Simulation summary

| crystal | space group | case | method | remark | result |
|---|---|---|---|---|---|
| Ni3PdO | Pm-3m | - | r²SCAN | - | R(450 nm) 51 %; R(550 nm) 50 %; R(633 nm) 53 %; R(650 nm) 54 % |
| Cs3Mo2O6F3 | P63/mmc | - | r²SCAN | - | stiffness coefficient c11 42.8 GPa; stiffness coefficient c12 21.1 GPa; stiffness coefficient c13 13.3 GPa; stiffness coefficient c33 40.8 GPa; stiffness coefficient c44 12.0 GPa |
| Nb2Se9 | P-1 | F on Se's site, site 2i at 0.23 0.43 0.09 | r²SCAN+rVV10 with HSE06 band edges | further charges may be stable | unpaired electron number in the q = 0 state 1; unpaired electron number in the q = -1 state 0.00 |
| cubic Laves phase NbCr2 | - | Na on the Nb site, 1 in 8 | r²SCAN | - | lattice parameter a 6.916 Å; avg. dopant–NN distance (16 neighbors) 2.892 Å; per-atom volume change ΔV/V0 0.104 % |
| La8As3Te4S | R-3m | - | r²SCAN+rVV10 | - | R(450 nm) 26 %; R(550 nm) 24 %; R(633 nm) 16 %; R(650 nm) 14 % |
| amorphous Sb53Te47 | - | - | r²SCAN+rVV10 | a learned potential made the glass; this method failed its lab check; its conductivities tend to be low | κAF(300 K) 0.162 W/(m K); thermal diffusivity (300 K) 0.139 mm²/s |
| K2NaTlF6 | Fm-3m | p-type conduction | HSE06 with spin–orbit coupling | The holes are so heavy that they may hop rather than move in bands, which the calculation assumes | peak thermoelectric power factor per relaxation time at 300 K 15 ×10¹⁰ W/(m K² s); peak thermoelectric power factor per relaxation time at 600 K 19 ×10¹⁰ W/(m K² s); peak thermoelectric power factor per relaxation time at 900 K 21 ×10¹⁰ W/(m K² s) |
| C16H10CoN12 | C2/m | - | r²SCAN+rVV10 | has imaginary modes | largest imaginary phonon frequency -157 1/cm; highest phonon frequency ω_max 3301 1/cm; highest zone-center longitudinal optical phonon frequency 3301 1/cm |
| Ti2VMo2(0001) slab | R-3m | 4.5 Å film | r²SCAN+SOC | - | density of states within about 0.2 eV of the Fermi energy 1.008 states/eV per atom |
| Sb2Se3 | P-3m1 | temperature: 600, bands: hse06, doping: 19 | Boltzmann transport at a constant relaxation time (r²SCAN's bands fitted to HSE06's, with spin-orbit coupling) | - | CRTA Seebeck coefficient α at 600 K for 10¹⁹ cm⁻³ electron doping -199 μV/K; conductivity mass of electrons (n = 10¹⁹ cm⁻³, T = 600 K) 0.22 m_0; Fermi surface complexity factor at an electron concentration of 10¹⁹ cm⁻³ and 600 K 1.0; maximum n-type power factor at 600 K (τ = 10 fs) 7.4 μW/(cm K²); (S²σ)_max for electron doping along the highest-PF axis (CRTA, τ = 10 fs, T = 600 K) 33.6 μW/(cm K²); best-to-worst-axis S²σ ratio at 600 K, at the electron concentration that maximises the best-axis S²σ 1.9 |
| Rb3Au3As2 | R-3m | - | r²SCAN+rVV10 | - | Au–As nearest-neighbor distance 2.50 Å; Rb–As nearest-neighbor distance 3.38 Å; Rb–Au nearest-neighbor distance 3.59 Å |
| KMnP4O12 | C2/m | - | r²SCAN+U | elastically unstable | stiffness coefficient c44 8.0 GPa; stiffness coefficient c55 34.8 GPa; stiffness coefficient c66 5.5 GPa; stiffness coefficient c15 20.0 GPa; stiffness coefficient c25 6.4 GPa; stiffness coefficient c35 1.5 GPa |
| MnAl3 | P-6m2 | - | r²SCAN | - | rigidity modulus 64 GPa; modulus of elasticity in tension 157 GPa |
| Fm-3m Au(111) on R-3 BaSnF6(11-20) | - | - | r²SCAN+rVV10 | - | minimum distance across the interface d_min 2.69 Å; interface dipole potential step ΔV 0.155 eV |
| Al2O3 | R-3c | Cl hopping between interstitial positions, corundum, q = +1 | r²SCAN | - | 3D migration energy barrier Em 1.63 eV |
| Ni3Sb2 | Ibam | - | PBEsol+DMFT | - | largest persistent d-electron local moment in the paramagnet 0.054 μ_B; largest instantaneous d-electron local moment 0.977 μ_B; quasiparticle mass enhancement 1.288 |
| AgCu2PS4 | Pmn21 | Ag interstitial | r²SCAN with HSE06 band edges | - | ZPL (h⁺ capture at q = -1) 1.60 eV; relaxation energy for hole capture in charge state -1 0.43 eV; average vibrational quantum for hole capture by a center of charge -1 16 meV; classical barrier ΔEb for non-radiative hole capture in the -1 charge state 0.81 eV; photoluminescence peak energy for radiative recombination of a valence-band hole with the defect in charge state -1 1.17 eV; PL band width W(300 K) for hole capture by the -1 state 0.35 eV |
| Mg2TeI2 | R-3m | - | r²SCAN+rVV10 | - | average volume of magnesium atoms by Bader partitioning 6.6 Å³; average volume of tellurium atoms by Bader partitioning 44.9 Å³; average volume of iodine atoms by Bader partitioning 48.3 Å³ |
| double perovskite Sr2NiUO6 | - | - | r²SCAN+U | - | splitting between the top valence band and the next same-spin band 0.06 eV |
| Hf2Mo | I4/mmm | - | r²SCAN | - | heat of formation 0.0 eV per atom |
| CuMn5Br12 | C2/m | - | r²SCAN+U+rVV10 | - | electron effective mass m* 39.00 m_0 |
| C-type FeP3O9 | - | - | r²SCAN+U | - | largest local spin moment inside an integration sphere 4.11 μ_B; mean spin-splitting energy over the uppermost 1 eV of the occupied bands 0.007 eV; mean spin splitting ⟨ΔEs⟩ of the empty bands (lowest 1 eV) 0.001 eV; altermagnetic stabilisation energy, min E_other − min EAM 0.6 meV per magnetic atom |
| Si | - | F hopping between interstitial positions, q = +1 | RPA+ on HSE06's orbitals | At the lowest form or the saddle a carrier is only weakly bound, and spreads over much of the supercell; HSE06's gap at that k-point is only 0.46 eV in one structure, and the RPA is unsure at small gaps; The program warned of gap_may_close; not checked against measurements | energy barrier for migration in three dimensions 1.89 eV |
| RuRh5Al6 | Immm | - | r²SCAN | - | stiffness coefficient c11 387 GPa; stiffness coefficient c12 130 GPa; stiffness coefficient c13 135 GPa; stiffness coefficient c22 390 GPa; stiffness coefficient c23 131 GPa; stiffness coefficient c33 387 GPa |